TiGeSiO6 [P321, No. 150]; hybrid DFT (HSE06); calculated smallest valence-to-conduction band separation at the same k-point 4.32 eV; calculated Eg^SOC 4.18 eV; ρ 5.01 g cm⁻³; energy above the convex hull of competing phases 89 meV atom⁻¹
V12RuSi3 [Pmmm, No. 47]; DFT (r2SCAN); ρ × λ (worst axis) 22.0 ×10⁻¹⁶ Ω m²